monoclinic Ag2Zn8Ga in C2/m
functional: optPBE-vdW
theoretical E_gap: 0.00 eV